Computed values

Formula  Space group  Functional  Average volume per atom [A^3/atom]
Ti4NbN4  I4/m  GGA-PBEsol  10.4